Computed values

Pd4PtS (space group C2/m); DFT (PBEsol); lowest zone-centre optic mode frequency (negative when imaginary): -135.0 cm-1
RbAuS2 (space group P4/mbm); BEEF-vdW; lowest zone-centre optic mode frequency (negative when imaginary): 25.58 cm-1
Ag4AuSn (space group C2), -2.4% [001] uniaxial strain; DFT (r2SCAN); lowest zone-centre optic mode frequency (negative when imaginary): 60.80 cm-1
33R-silicon carbide, under biaxial strain of +3% in the (0001) plane; DFT (PBEsol); lowest zone-centre optic mode frequency (negative when imaginary): 81.99 cm-1; average electronic part of the relative permittivity: 7.349; n∞ (orientational average): 2.711; signed birefringence (nε − nω): -0.005 [experimental value: unstrained SiC (6H, P63mc): refractive index 2.72; unstrained SiC (hexagonal (synthetic moissanite), P63mc): size of the birefringence 0.043 (single crystal, at 589 nm); unstrained SiC (α): electronic permittivity 6.7 (from n squared)]
Ca4SSe3 (space group Pmmm); DFT (r2SCAN); lowest zone-centre optic mode frequency (negative when imaginary): 91.03 cm-1; lattice thermal conductivity at 300 K, averaged over x, y and z: 10.67 W/mK; mean phonon thermal conductivity κph at 300 K, excluding phonon-isotope scattering: 11.23 W/mK
Mn4GaC (space group I422); DFT (PBEsol) (remark: not the ground state; doubtful); lowest zone-centre optic mode frequency (negative when imaginary): -109.5 cm-1
hexagonal iron germanide (space group P6/mmm), -2.4% [1-100] uniaxial strain; PET-OMat-S (machine-learned potential); lowest zone-centre optic mode frequency (negative when imaginary): 138.2 cm-1
CoIrAg (space group I4mm), at the lattice parameters of CoNiAg; DFT (PBEsol); lowest zone-centre optic mode frequency (negative when imaginary): 133.3 cm-1